FrNp2O6 (P-1); DFT (r2SCAN); E$_{form}$: -3.0 eV/atom
tin tantalum oxide SnTaO$_{4}$ (P2/c); r2SCAN+rVV10; E$_{form}$: -2.5 eV/atom
gold indium tin antimonide AuIn$_{2}$Sn$_{2}$Sb (R-3m); optPBE-vdW; E$_{form}$: 0.0 eV/atom
magnesium palladium phosphide Mg$_{2}$Pd$_{8}$P (P4/mmm); DFT (r2SCAN); E$_{form}$: -0.6 eV/atom
intermetallic MgIrCoAl (F-43m); DFT (PBEsol); E$_{form}$: -0.4 eV/atom
barium zinc oxide BaZnO$_{2}$ (Cmcm); DFT (PBEsol); E$_{form}$: -2.1 eV/atom
GeTe$_{2}$ (I-42d); r2SCAN+rVV10; E$_{form}$: 0.0 eV/atom
yttrium molybdenum nitride YMoN$_{3}$ (Cmcm); mBEEF; E$_{form}$: -1.1 eV/atom
DyMgNi4 (F-43m); DFT (r2SCAN); E$_{form}$: -0.4 eV/atom
Cs$_{4}$TeS (P4/mmm); DFT (r2SCAN); E$_{form}$: -1.2 eV/atom
intermetallic NiPd$_{3}$Au$_{6}$ (C2/m); DFT (r2SCAN); E$_{form}$: -0.1 eV/atom
lithium protactinium oxide LiPaO$_{3}$ (Pnma); DFT (r2SCAN); E$_{form}$: -3.4 eV/atom
intermetallic Sc$_{2}$IrAl$_{8}$ (P4/mmm); DFT (r2SCAN); E$_{form}$: -0.6 eV/atom
Au6Ga (R-3); hybrid DFT (HSE06); E$_{form}$: 0.0 eV/atom
intermetallic V$_{4}$FeRu (P4/mmm); DFT (r2SCAN); E$_{form}$: -0.2 eV/atom
tin sulfide SnS$_{2}$ (Fd-3m); SCAN (remark: doubtful: it includes the strain energy of another functional's geometry); E$_{form}$: -0.5 eV/atom; vs expt.: SnS2 (P-3m1): formation enthalpy = -153.6 kJ/mol (298 K)